Simulation summary

When negative charge carriers (e⁻) in In<sub>6</sub>TeO<sub>12</sub> (R-3) is calculated with HSE06+SOC, the S at carrier concentration 1e+18 cm⁻³ and T = 600 K is -393 uV/K, the S at carrier concentration 1e+19 cm⁻³ and T = 600 K is -204 uV/K and the S at carrier concentration 1e+20 cm⁻³ and T = 600 K is -65 uV/K.
When the point defect P<sub>S</sub> (site 1 of 2) in La<sub>4</sub>PtSeS<sub>2</sub> (P2/m) (1-in-8 replacement) is calculated with r2SCAN+SOC, the DOS near E<sub>F</sub> (about ±0.4 eV) is 0.651 states/eV per atom.
We ran DFT-PBEsol on ZrNbV<sub>4</sub> (F-43m) (uniaxial strain ε = -1% along [111]) and found that its lowest Γ-point phonon frequency excluding acoustic modes (imaginary reported as negative) is 172.1 cm^-1.
We ran r2SCAN+rVV10 shifted to the HSE06 gap on SnGeSe<sub>4</sub> (P-42c) and found that its computed absorption edge offset above E<sub>g</sub> is 0.28 eV, its E<sub>onset</sub> (direct absorption, α = 10/μm) is 2.82 eV, its direct optical absorption coefficient α at λ = 589 nm is 3.7 per μm and its η<sub>max</sub> of an ideal 0.5 μm thick solar cell (direct transitions only) is 26.5 %.
We ran r2SCAN+rVV10 on P63/mmc LiO(0001) on P42/mnm MgF2(101) and found that its work of separation per unit area is 0.54 J/m^2, its d<sub>min</sub> (film–substrate) is 1.82 Å and its interfacial dipole is -2.09 eV.
When C<sub>13</sub>H<sub>7</sub>ClN<sub>2</sub>O<sub>2</sub> (P-1) is calculated with r2SCAN+rVV10, the principal component of the electric field gradient at the chlorine site is 35.2 ×10²¹ V/m², the Cl quadrupolar asymmetry parameter η<sub>Q</sub> is 0.13, the magnitude of the Cl quadrupole coupling constant is 69.5 MHz and the highest-frequency Cl NQR line is 34.8 MHz.
We ran DFT-r2SCAN on Ag2GeO3 (P212121) and found that its average QTAIM charge of Ag is 0.62 e, its average QTAIM charge of Ge is 2.43 e and its average QTAIM charge of O is -1.22 e.
We ran r2SCAN+U shifted to the HSE06 gap on Sr2MoO4 (Pbca) and found that its computed absorption edge offset above E<sub>g</sub> is 0.73 eV, its E<sub>onset</sub> (direct absorption, α = 10/μm) is 2.76 eV, its direct optical absorption coefficient α at λ = 589 nm is 0.16 per μm and its η<sub>max</sub> of an ideal 0.5 μm thick solar cell (direct transitions only) is 7.0 %.
We ran DFT-r2SCAN on Ba<sub>2</sub>AuIn<sub>4</sub>Ge<sub>3</sub> (P-4m2) and found that its electron occupation of the 5p subshell per barium atom is 6.0, its DOS-weighted average of E − E<sub>F</sub> over occupied Ba 5p states is -14.23 eV, its electron occupation of the 5d subshell per gold atom is 9.7, its DOS-weighted average of E − E<sub>F</sub> over occupied Au 5d states is -4.63 eV, its electron occupation of the 5s subshell per indium atom is 1.3 and its DOS-weighted average of E − E<sub>F</sub> over occupied In 5s states is -5.64 eV.
When Ge<sub>5</sub>TeSe<sub>4</sub> (C2/m) is calculated with DFT-r2SCAN (remark: has imaginary modes; without LO-TO splitting), the highest-frequency Γ mode without LO–TO splitting is 164 cm^-1.
We ran DFT-HSE06 on Ag<sub>2</sub>CdSnS<sub>4</sub> (Pm) and found that its computed energy band gap is 0.4 eV.
We ran DFT-r2SCAN on Y<sub>2</sub>Ag (Cmcm) and found that its bulk modulus K is 56 GPa.
When Rb<sub>2</sub>YPuO<sub>6</sub> (Fm-3m) is calculated with DFT-r2SCAN, the electron DOS effective mass is 20 m₀, the conduction band effective density of states N<sub>c</sub> at 300 K is 2.3e+21 per cm³, the separation between the lowest conduction band and the next one of the same spin is 0.00 eV, the hole effective mass m<sub>p</sub>* is 6.7 m₀, the hole density-of-states effective mass is 31 m₀ and the effective valence band density of states (300 K) is 4.4e+21 per cm³.
When a single arsenic impurity atom in Ta<sub>2</sub>Ge (Pnma) is calculated with DFT-r2SCAN (remark: it replaces Ge; with a chemical potential of -0.87 eV for the replaced atom), the E<sub>sol</sub> relative to the pure solute element is -0.91 eV.
We ran r2SCAN+U on CsFeVF6 (Imma) and found that its enthalpy of formation is -3.0 eV atom⁻¹.
We ran v2-sregTM on a (100) film of Sc2Zn2Sn (about 10 Å thick (on the ordered crystal's own axes), with Lu for the outermost Sc) and found that its DOS near E<sub>F</sub> (about ±0.2 eV) is 0.622 states/eV per atom.
We ran r2SCAN+rVV10 on Y<sub>4</sub>AlSe<sub>3</sub> (Cmmm) and found that its V/N is 25 Å3/atom.
We ran DFT-PBEsol on Y<sub>3</sub>Ru<sub>2</sub>Au (P4/mmm) and found that its second-order elastic constant C<sub>33</sub> is 149.3 GPa, its second-order elastic constant C<sub>44</sub> is 40.86 GPa, its direction-averaged Drude plasma frequency is 4.445 eV, its c-axis Drude plasma frequency is 5.425 eV, its bulk resistivity × MFP, c direction is 9.764 10⁻¹⁶ Ω m² and its ν<sub>H</sub> is 0.330.
We ran DFT-r2SCAN on Fe<sub>2</sub>Ni<sub>3</sub>Pt<sub>2</sub> (C2/m) and found that its orbital-resolved DOS at E<sub>F</sub> for Fe 3d (eV⁻¹ per Fe atom) is 0.82, its orbital-resolved DOS at E<sub>F</sub> for Ni 3d (eV⁻¹ per Ni atom) is 1.04 and its orbital-resolved DOS at E<sub>F</sub> for Pt 5d (eV⁻¹ per Pt atom) is 0.36.
When Pa<sub>9</sub>O<sub>2</sub>N<sub>14</sub> (P-3) is calculated with DFT-r2SCAN, the imaginary dielectric function ε<sub>2</sub> (interband only) at 0.5 eV is 3.8, the imaginary dielectric function ε<sub>2</sub> (interband only) at 0.75 eV is 2.4, the imaginary dielectric function ε<sub>2</sub> (interband only) at 1 eV is 1.3, the imaginary dielectric function ε<sub>2</sub> (interband only) at 1.25 eV is 0.79, the imaginary dielectric function ε<sub>2</sub> (interband only) at 1.5 eV is 0.62 and the imaginary dielectric function ε<sub>2</sub> (interband only) at 2 eV is 0.34.
We ran r2SCAN+U+rVV10 on Cl8 Fe2 Mn1 Tl1 (#1) and found that its electron effective mass m* along a direction tilted 18° from the reciprocal axis b* is 5.9 m₀ and its electron effective mass at 18° from the a axis is 12 m₀.
We ran r2SCAN+rVV10 with HSE06 band edges on interstitial Hg in beta-HgS (F-43m) (in the growth that favours it most) (remark: further charges may be stable; From another starting structure this defect rearranged the whole cell, so a lower form exists, its energies are upper limits, and its levels may be wrong) and found that its energy of formation for net charge +2 with the electron chemical potential at the VBM is -0.56 eV, its energy of formation for net charge +1 with the electron chemical potential at the VBM is -0.18 eV and its energy of formation for net charge 0 with the electron chemical potential at the VBM is 0.21 eV.
We ran r2SCAN+rVV10 on amorphous Sb34Ge12Se54 (remark: a learned potential made the glass) and found that its electronic dielectric constant is 10.9 and its static dielectric constant is 26.8.
When burnsite (KCu<sub>7</sub>CdO<sub>2</sub>(SeO<sub>3</sub>)<sub>2</sub>Cl<sub>9</sub>) is calculated with r2SCAN+U, the principal component of the electric field gradient at the selenium site is -34.6 ×10²¹ V/m² and the Se quadrupolar asymmetry parameter η<sub>Q</sub> is 0.00.
When a (11-1)-oriented Ag<sub>3</sub>F<sub>8</sub> surface (P2<sub>1</sub>/c) is calculated with DFT-r2SCAN, the VBM depth below vacuum is 8.7 eV.
We ran DFT-r2SCAN on Cu 2p in SrCuO<sub>2</sub> (Cmcm) (reference: copper, in space group 225) (remark: Divalent Cu's line probably comes out about 2 eV too low, so even the shift's sign may be wrong) and found that its initial-state term of the binding energy shift ΔE<sub>B</sub> is 0.05 eV.
When MnRu3Al4 (I4/mmm) is calculated with r2SCAN+SOC, the magnetocrystalline anisotropy energy per unit volume is 0.32 MJ/m³ and the magneto-crystalline anisotropy energy E<sub>MCA</sub> is 0.21 meV per magnetic atom.
We ran rev-vdW-DF2 on Ta<sub>3</sub>Nb (Fm-3m) and found that its second-order elastic constant C<sub>44</sub> is 60.43 GPa, its ν<sub>H</sub> is 0.358, its polycrystalline longitudinal sound velocity is 4.302 km s⁻¹, its transverse elastic wave velocity in the polycrystal is 2.025 km s⁻¹ and its Θ<sub>D</sub> (elastic) is 258.9 K. Experiment gives Nb0.25Ta0.75 (alloy, Im-3m) a Debye temperature of 260 K.
We ran DFT-PBEsol on NaMgBN<sub>2</sub> (I-4m2) and found that its average high-frequency dielectric constant is 3.100, its n<sub>∞</sub> (orientational average) is 1.761 and its birefringence Δn (n<sub>e</sub> − n<sub>o</sub>) is 0.229.
We ran DFT-r2SCAN on Sc7NCl12 (R-3) and found that its average atomic basin volume of scandium from Bader analysis is 10.8 Å³, its average atomic basin volume of nitrogen from Bader analysis is 16.3 Å³ and its average atomic basin volume of chlorine from Bader analysis is 27.8 Å³.
We ran DFT-r2SCAN on Sc<sub>2</sub>BiAs (R-3m) and found that its enthalpy of formation is -1.2 eV atom⁻¹.
When a film of Sr (10-11) on CaO (100) is calculated with r2SCAN+rVV10 (remark: this method failed a lab check: work of separation), the work of separation per unit area is 0.435 J/m^2.